DFT results

compound; space group; functional; result; measured
inverse trirutile Cr2TeO6; -; r2SCAN+U; "conduction-band density of states effective mass 1.70 m_e; closest approach in energy of the next band to the lowest conduction band in the vicinity of the CBM 0.00 eV; smallest principal value of the conduction-band effective mass tensor 0.85 m_e; effective electron mass mn* in the direction of largest mass 6.81 m_e; splitting between the lowest and next conduction bands at the conduction band minimum 0.25 eV; m*_DOS,h 5.58 m_e"; -
HgMnCl4; R-3m; r2SCAN+U+rVV10; "conduction-band density of states effective mass 0.45 m_e; closest approach in energy of the next band to the lowest conduction band in the vicinity of the CBM 1.74 eV; smallest principal value of the conduction-band effective mass tensor 0.54 m_e; effective electron mass mn* in the direction of largest mass 1.13 m_e; splitting between the lowest and next conduction bands at the conduction band minimum 2.48 eV; m*_DOS,h 4.05 m_e"; -
chalcopyrite zinc silicon phosphide; I-42d; r2SCAN+rVV10; "conduction-band density of states effective mass 0.48 m_e; smallest principal value of the conduction-band effective mass tensor 0.28 m_e; effective electron mass mn* in the direction of largest mass 0.84 m_e; splitting between the lowest and next conduction bands at the conduction band minimum 0.64 eV; m*_DOS,h 0.51 m_e; effective hole mass mh* along the direction of smallest mass 0.41 m_e"; electron mass = 0.4 m_e (single crystal), hole mass = 0.4 m_e (300 K, Hall effect)
CaLa2S4; I-42d; r²SCAN; "conduction-band density of states effective mass 0.78 m_e; smallest principal value of the conduction-band effective mass tensor 0.73 m_e; effective electron mass mn* in the direction of largest mass 0.89 m_e; splitting between the lowest and next conduction bands at the conduction band minimum 0.08 eV; m*_DOS,h 1.98 m_e; effective hole mass mh* along the direction of smallest mass 0.97 m_e"; -
CdCl2-type cadmium(II) bromide; -; r2SCAN+D4; "conduction-band density of states effective mass 0.30 m_e; closest approach in energy of the next band to the lowest conduction band in the vicinity of the CBM 2.44 eV; smallest principal value of the conduction-band effective mass tensor 0.30 m_e; effective electron mass mn* in the direction of largest mass 0.33 m_e; splitting between the lowest and next conduction bands at the conduction band minimum 2.53 eV; m*_DOS,h 9.74 m_e"; -
CrLiS2; P-3m1; r2SCAN+rVV10; "conduction-band density of states effective mass 3.20 m_e; smallest principal value of the conduction-band effective mass tensor 1.03 m_e; effective electron mass mn* in the direction of largest mass 3.84 m_e; splitting between the lowest and next conduction bands at the conduction band minimum 0.09 eV; m*_DOS,h 3.88 m_e; effective hole mass mh* along the direction of smallest mass 1.06 m_e"; -
Cd2AsI; I-42d; r2SCAN+rVV10; "conduction-band density of states effective mass 0.11 m_e; smallest principal value of the conduction-band effective mass tensor 0.11 m_e; effective electron mass mn* in the direction of largest mass 0.13 m_e; splitting between the lowest and next conduction bands at the conduction band minimum 1.70 eV; m*_DOS,h 3.03 m_e; effective hole mass mh* along the direction of smallest mass 0.62 m_e"; -
Be3SrO4; P-62c; r²SCAN; "conduction-band density of states effective mass 0.51 m_e; smallest principal value of the conduction-band effective mass tensor 0.48 m_e; effective electron mass mn* in the direction of largest mass 0.61 m_e; splitting between the lowest and next conduction bands at the conduction band minimum 0.67 eV; m*_DOS,h 3.30 m_e; effective hole mass mh* along the direction of smallest mass 1.14 m_e"; -
Sn4Se3Cl2; P-3m1; r2SCAN+rVV10; "conduction-band density of states effective mass 0.31 m_e; smallest principal value of the conduction-band effective mass tensor 0.21 m_e; effective electron mass mn* in the direction of largest mass 1.11 m_e; splitting between the lowest and next conduction bands at the conduction band minimum 1.19 eV; m*_DOS,h 0.46 m_e; effective hole mass mh* along the direction of smallest mass 0.34 m_e"; -
Ag2BaGeS4; I-42m; r²SCAN; "conduction-band density of states effective mass 0.24 m_e; smallest principal value of the conduction-band effective mass tensor 0.21 m_e; effective electron mass mn* in the direction of largest mass 0.34 m_e; splitting between the lowest and next conduction bands at the conduction band minimum 2.08 eV; m*_DOS,h 0.59 m_e; effective hole mass mh* along the direction of smallest mass 0.50 m_e"; -
Ag2MgGeSe4; I-42m; r²SCAN; "conduction-band density of states effective mass 0.129 m_e; smallest principal value of the conduction-band effective mass tensor 0.128 m_e; effective electron mass mn* in the direction of largest mass 0.169 m_e; splitting between the lowest and next conduction bands at the conduction band minimum 2.10 eV; m*_DOS,h 1.80 m_e; effective hole mass mh* along the direction of smallest mass 0.852 m_e"; -
CdLi2GeO4; I-4; r²SCAN; "conduction-band density of states effective mass 0.41 m_e; smallest principal value of the conduction-band effective mass tensor 0.41 m_e; effective electron mass mn* in the direction of largest mass 0.42 m_e; splitting between the lowest and next conduction bands at the conduction band minimum 3.82 eV; m*_DOS,h 6.37 m_e; effective hole mass mh* along the direction of smallest mass 2.01 m_e"; -